Calculated properties

| compound | symmetry | system | measured | functional | remark | formation energy [eV/atom] |
|---|---|---|---|---|---|---|
| Fr2NiPo2 | Immm | - | - | r2SCAN+rVV10 | - | -0.58 |
| LaPrCu2O6 | R-3 | 2/2 superlattice | - | SevenNet-l3i5 (machine-learned potential) | - | -1.97 |
| Sn4Se3S5 | Cm | - | - | HSE06+D3(BJ) | - | -0.55 |
| AuIn | Cmcm | - | AuIn (phase not stated): formation enthalpy = -10.8 kcal/mol (298.15 K) | DFT (r2SCAN) | - | -0.27 |
| TiSn2S6 | P-31m | - | - | DFT (LDA) | doubtful: it relaxed to a cell whose proportions differ from the given one's by over 8% | -0.82 |
| Pb2Se3 | R-3m | - | - | mBEEF | doubtful: it includes the strain energy of another functional's geometry | -0.20 |
| TlAuThTe3 | Cmcm | - | - | r2SCAN+rVV10 | - | -0.87 |
| Na2MgSi | P6_3/mmc | - | - | DFT (r2SCAN) | - | -0.09 |
| Ag3Co2Br8 | C2/m | - | - | r2SCAN+U+rVV10 | - | -0.47 |
| TaVB4 | Pmma | - | - | r2SCAN+rVV10 | - | -0.72 |
| TaNbC2 | P4/mmm | - | - | DFT (r2SCAN) | - | -0.66 |
| LaSnC | P4/nmm | - | - | hybrid DFT (HSE06) | - | 0.41 |